Computed values

Compound & Space group & Case & Functional & Remark & Result \\
\hline
orthorhombic CLiN & No. 62 & +2.4% shear strain between [001] and [010] & PET-MAD-S 1.6 (machine-learned potential) & - & strain energy Es 0.074 meV per atom; shear stress τ 0.038 GPa \\
La4Si2O7Se3 & I41/amd & - & HSE06 & - & computed minimum direct energy gap 3.37 eV; computed band gap including spin-orbit coupling 3.31 eV \\
α-Na2S2 & - & - & r2SCAN & - & C11 54.5 GPa; C12 21.6 GPa; C13 11.2 GPa; C33 71.0 GPa; C44 10.3 GPa \\
Hg3Po2Br2 & I213 & - & r2SCAN+rVV10 & - & formation energy per atom -0.35 eV/atom \\
RhGaBr6 & C2 & - & N12 & doubtful: it includes the strain energy of another functional's geometry & formation energy per atom -0.61 eV/atom \\
chalcopyrite TlCuS2 & I-42d & - & r2SCAN & - & Tl 6s projected DOS at the Fermi level (states/eV per Tl atom) 0.00; Tl 6p projected DOS at the Fermi level (states/eV per Tl atom) 0.001; Cu 3d projected DOS at the Fermi level (states/eV per Cu atom) 0.030; S 3p projected DOS at the Fermi level (states/eV per S atom) 0.018 \\
monoclinic Cl5LiRbY & No. 15 & - & r2SCAN+rVV10 & - & formation energy relative to the convex hull 40 meV per atom; E_coh 4.13 eV/atom; calculated density 2.55 g/cm^3 \\
orthorhombic As3KSn3 & No. 62 & - & r2SCAN+rVV10 & - & nearest-neighbour bond length d(Sn–As) 2.59 Å; nearest-neighbour bond length d(K–As) 3.34 Å \\